With GGA-PBEsol, we obtain for Mg2SSe (R3m) a unit-cell volume (hexagonal axes, 12 atoms) of 291.3 Å³ and a volume per atom of 24.28 Å³.
Calculations on ZnInON (Pca21) with r²SCAN yield a unit-cell volume (16 atoms) of 218.9 Å³.
Calculations on PbSiAs2 (R3m) with GGA-PBEsol yield a unit-cell volume (hexagonal axes, 12 atoms) of 319.1 Å³.
With r²SCAN+rVV10, we obtain for PdZr3Ni2Si3 (P3m1) a unit-cell volume (9 atoms) of 155.6 Å³.
With rev-vdW-DF2, we obtain for La2GeBr2 (P-3m1) a unit-cell volume of 165.4 Å³ and a number of formula units Z of 1.
Calculations on Mg4Se3Te (P3m1) with GGA-PBEsol yield a unit-cell volume of 222.5 Å³ and a number of atoms in the cell of 8.
Calculations on ScGaTe3 (Cmc2_1) with rVV10 yield a unit-cell volume (20 atoms) of 639.6 Å³.
With r²SCAN, we obtain for CuIn4Nb5O20 (P2/c) a unit-cell volume (60 atoms) of 708.0 Å³.